Simulation summary

| Formula | Space group | Functional | Result | measured |
|---|---|---|---|---|
| Ca2PdZn2 | C2/c | r2SCAN | energy above hull 44 meV/atom; cohesive energy 2.70 eV/atom; states at Fermi level 0.49 per eV per atom; unenhanced Sommerfeld coefficient 5.80 mJ/(mol K²); density 4.78 g/cm³ | - |
| Ti4ScTe8 | R-3m | r2SCAN+rVV10 | energy above hull 49 meV/atom; cohesive energy 4.30 eV/atom; states at Fermi level 0.42 per eV per atom; unenhanced Sommerfeld coefficient 13.0 mJ/(mol K²); density 5.88 g/cm³; formation energy with spin-orbit coupling -0.921 eV/atom | - |
| Zn3Cu2Pt | P-3m1 | r2SCAN | energy above hull 21 meV/atom; cohesive energy 3.27 eV/atom; states at Fermi level 0.27 per eV per atom; unenhanced Sommerfeld coefficient 3.84 mJ/(mol K²); density 10.92 g/cm³; formation energy with spin-orbit coupling -0.273 eV/atom | - |
| Fe2UGe2 | I4/mmm | r2SCAN | energy above hull 0.0 meV/atom; cohesive energy 4.78 eV/atom; states at Fermi level 0.59 per eV per atom; unenhanced Sommerfeld coefficient 6.95 mJ/(mol K²); density 9.68 g/cm³; formation energy with spin-orbit coupling -0.274 eV/atom | Sommerfeld coefficient 24.4 mJ/(mol K²) (ThCr2Si2 type) |
| Ta4AlS8 | F-43m | r2SCAN | energy above hull 45 meV/atom; cohesive energy 5.76 eV/atom; states at Fermi level 0.43 per eV per atom; unenhanced Sommerfeld coefficient 13.1 mJ/(mol K²); density 6.74 g/cm³; formation energy with spin-orbit coupling -1.215 eV/atom | - |
| Ga2IrZr6 | P-62m | r2SCAN | energy above hull 31 meV/atom; cohesive energy 5.79 eV/atom; states at Fermi level 1.13 per eV per atom; unenhanced Sommerfeld coefficient 24.03 mJ/(mol K²); density 7.91 g/cm³; formation energy with spin-orbit coupling -0.579 eV/atom | - |
| Pt3CoSc2Si4 | P-4m2 | r2SCAN | energy above hull 60 meV/atom; cohesive energy 5.81 eV/atom; states at Fermi level 0.43 per eV per atom; unenhanced Sommerfeld coefficient 10.1 mJ/(mol K²); density 9.03 g/cm³; formation energy with spin-orbit coupling -0.956 eV/atom | - |
| AuPd9Zr2 | P4/mmm | r2SCAN | energy above hull 0.0 meV/atom; cohesive energy 4.93 eV/atom; states at Fermi level 0.29 per eV per atom; unenhanced Sommerfeld coefficient 8.2 mJ/(mol K²); density 11.64 g/cm³; formation energy with spin-orbit coupling -0.624 eV/atom | - |